DFT results

When Ag8F48Mn7Th [P1] is calculated with r2SCAN+U, the magnetic moment per formula unit is 13.00 μB. We ran HSE06 on As2CaCd2 [P-3m1] and found that its magnetic moment is 0.00 μB per formula unit.